Computed values

- FeNiP [P-62m]: DFT (r2SCAN) mean atoms-in-molecules (AIM) basin volume for Fe 9.5 Å3, mean atoms-in-molecules (AIM) basin volume for Ni 10.2 Å3, mean atoms-in-molecules (AIM) basin volume for P 13.2 Å3
- CuC$_{10}$N$_{2}$H$_{6}$I$_{4}$Br$_{2}$ [P-1]: r2SCAN+rVV10 shear modulus μ 5.6 GPa, Young's modulus (Y) 14.6 GPa, Poisson coefficient 0.30, theoretical density 3.36 g/cm3, hydrostatic bulk modulus 11.1 GPa, elastic anisotropy index Aᵁ 4.4
- BeSi$_{6}$C$_{6}$ [C2/m], without spin polarization: hybrid DFT (HSE06) cell volume per atom 11 Å^3/atom
- CuAu(101) coating on B-terminated scandium diboride (0001) (aluminium diboride type): r2SCAN+rVV10 interface separation energy 3.35 J/m^2, metal–substrate work of adhesion W$_{a}$ (not exceeding 2σ_metal) 2.81 J/m^2, θ$_{c}$ 0 °, vertical distance across the interface 1.89 Å
- InAl6N7 [R3m]: DFT (PBEsol) static k value 9
- tetragonal manganese aluminum (201) deposited on hexagonal boron nitride (0001): r2SCAN+rVV10 with HSE06 band edges (remark: this method failed a lab check: a barrier's change between two metals on one substrate) Schottky barrier to the conduction band 2.27 eV, Schottky barrier to the valence band 3.24 eV
- NaCrGe$_{2}$O$_{6}$ [C2/c], 600 K: r2SCAN+U lattice thermal conductivity (k$_{L}$) 2.5 W m⁻¹ K⁻¹, isotopically pure lattice thermal conductivity 2.5 W m⁻¹ K⁻¹, lattice thermal conductivity at a grain size of 100 nm 2.2 W m⁻¹ K⁻¹, phonon thermal diffusivity 0.76 mm²/s, isochoric volumetric heat capacity 3.29 MJ/(m³ K), specific-heat-weighted anharmonic phonon linewidth in percent of frequency 5.4
- W$_{2}$MoSe$_{4}$S$_{2}$ [P3m1]: r2SCAN+SOC (remark: The undoped crystal's own electrons and holes change the coefficient by 10 μV/K or more up to 10¹⁸ per cm³ at 600 K and up to 10¹⁹ at 900 K, and the second set's often at heavier doping and lower temperature too. Those values, of which some even have their sign reversed, hang on the gap, and on giving electrons and holes the same relaxation time. r2SCAN usually makes a gap too narrow. HSE06 gives these bands a gap of 0.84 eV) S (undoped, 300 K) -203 uV/K, S (undoped, 600 K) -164 uV/K, S (undoped, 900 K) -137 uV/K
- LaIrZn$_{2}$Al [Imm2]: DFT (r2SCAN) density of states at the Fermi level 0.51 per eV per atom
- orthorhombic strontium stannate (010)/cubic calcium sulfide (100) junction: r2SCAN+rVV10 with HSE06 band edges valence band offset (film relative to the substrate) -1.78 eV, conduction band offset (film relative to the substrate) -1.60 eV
- Ba$_{2}$AgIn$_{3}$Sn$_{4}$ [P-4m2]: DFT (r2SCAN) E$_{form}$ -0.4 eV atom⁻¹
- HfZrPd$_{2}$ [Pmmm]: DFT (r2SCAN) cell volume per atom 18 Å^3/atom
- Ca$_{5}$Ag$_{2}$In [I4/mcm]: DFT (r2SCAN) real part of the relative permittivity at 633 nm -10, imaginary part of the dielectric constant at a wavelength of 633 nm 9.6
- LiBC [P6$_{3}$/mmc], 600 K: DFT (r2SCAN) median speed of heat-carrying phonons along the highest-κ direction 8.5 km/s, median lifetime of heat-carrying phonons along the direction of highest thermal conductivity 1.5 ps
- AlSiCN [P3m1]: DFT (r2SCAN) shear modulus μ 157 GPa, Young's modulus (Y) 380 GPa, Poisson coefficient 0.21, theoretical density 3.24 g/cm3, hydrostatic bulk modulus 217 GPa, elastic anisotropy index Aᵁ 0.18
- Hf2N2Se [P63/mmc], interstitial Se, in the growth that favours it most: r2SCAN with HSE06 band edges (remark: further charges may be stable) defect formation energy at mid-gap 6.32 eV
- FeV3(PO4)6 [R3]: r2SCAN+U and HSE06 largest ω$_{LO}$ among the polar modes 1255 cm-1
- beta-BaHf(PO$_{4}$)$_{2}$, small hole polaron: DFT (r2SCAN) (remark: The perfect crystal gains by a distortion that a defect or a carrier set off in another calculation, so it is probably unstable at 0 K, and these numbers are for the undistorted form) self-trapping energy E$_{ST}$ 1.18 eV, level position above the VBM 2.83 eV, lattice deformation energy 1.60 eV, hopping barrier 0.11 eV
- Zn3GaO4 [I-42m]: DFT (r2SCAN) density of states at the Fermi level 0.098 per eV per atom
- Cd$_{2}$HgSeTe$_{2}$ [Imm2]: r2SCAN-L directionally averaged hole effective mass (harmonic mean) 0.120 m₀
- tetragonal zirconium silicon selenide (001)/orthorhombic Sr$_{2}$GeSe$_{4}$(100): r2SCAN+rVV10 (remark: this method failed a lab check: work of separation) work of separation per unit area 0.326 J/m^2
- Sr$_{2}$ScO$_{3}$Cl [P4/nmm], (100) surface, 10.2-Å-thick slab: BEEF-vdW E$_{vac}$ − E$_{CBM}$ 2.4 eV
- CaAu$_{2}$Ge$_{2}$ [I4/mmm]: DFT (r2SCAN) volume-normalized absorption cross section of a small nanosphere in water (400–700 nm) 14 μm²/μm³, volume-normalized absorption cross section of a small nanosphere in water (700–1350 nm) 8.8 μm²/μm³
- TiW$_{3}$ [Fm-3m]: DFT (r2SCAN) bulk modulus K 262 GPa